Computed values

Within r²SCAN, LaIrPdP2 (space group P4/nmm) is found to have a convex hull distance ΔE_hull of 0.0 meV atom⁻¹, a cohesive energy E_c of 5.58 eV atom⁻¹, a total DOS at the Fermi energy of 0.34 per eV per atom, a bare electronic specific heat coefficient γ of 4.05 mJ/(mol K²), a density of 9.44 g/cm³ and an E_form (SOC) of -1.186 eV atom⁻¹.

RhIrAl4 (space group C2/m) was studied in r²SCAN, where its convex hull distance ΔE_hull equals 63 meV atom⁻¹, its cohesive energy E_c equals 5.31 eV atom⁻¹, its total DOS at the Fermi energy equals 0.19 per eV per atom, its bare electronic specific heat coefficient γ equals 2.64 mJ/(mol K²), its density equals 7.98 g/cm³ and its E_form (SOC) equals -0.817 eV atom⁻¹.

Within r²SCAN, hexagonal Sc4InGeC2 (space group P-6m2, #187) is found to have a convex hull distance ΔE_hull of 15 meV atom⁻¹, a cohesive energy E_c of 5.42 eV atom⁻¹, a total DOS at the Fermi energy of 0.26 per eV per atom, a bare electronic specific heat coefficient γ of 4.88 mJ/(mol K²) and a density of 4.61 g/cm³.

orthorhombic Nb3CrRu2 (space group Cmmm, #65) was studied in r²SCAN, where its convex hull distance ΔE_hull equals 42 meV atom⁻¹, its cohesive energy E_c equals 6.09 eV atom⁻¹, its total DOS at the Fermi energy equals 0.48 per eV per atom, its bare electronic specific heat coefficient γ equals 6.72 mJ/(mol K²) and its density equals 9.59 g/cm³.

monoclinic TlCoMnSe3 (space group P2_1/m, #11) was studied in r²SCAN, where its convex hull distance ΔE_hull equals 46 meV atom⁻¹, its cohesive energy E_c equals 3.47 eV atom⁻¹, its total DOS at the Fermi energy equals 0.16 per eV per atom, its bare electronic specific heat coefficient γ equals 2.22 mJ/(mol K²), its density equals 6.10 g/cm³ and its E_form (SOC) equals -0.506 eV atom⁻¹.

Within r²SCAN, monoclinic Y3Rh2Ge4 (space group C2/m, #12) is found to have a convex hull distance ΔE_hull of 11 meV atom⁻¹, a cohesive energy E_c of 5.27 eV atom⁻¹, a total DOS at the Fermi energy of 0.51 per eV per atom, a bare electronic specific heat coefficient γ of 10.80 mJ/(mol K²) and a density of 7.13 g/cm³.

SrAg2In5 (space group Immm) was studied in r²SCAN, where its convex hull distance ΔE_hull equals 21 meV atom⁻¹, its cohesive energy E_c equals 2.71 eV atom⁻¹, its total DOS at the Fermi energy equals 0.31 per eV per atom, its bare electronic specific heat coefficient γ equals 5.92 mJ/(mol K²) and its density equals 7.24 g/cm³.

Within r²SCAN, η2-CuAl (space group C2/m, #12) is found to have a convex hull distance ΔE_hull of 0.0 meV atom⁻¹, a cohesive energy E_c of 3.98 eV atom⁻¹, a total DOS at the Fermi energy of 0.19 per eV per atom, a bare electronic specific heat coefficient γ of 0.92 mJ/(mol K²) and a density of 5.49 g/cm³. When it is measured, the density is 5.31 g/cm³ (η).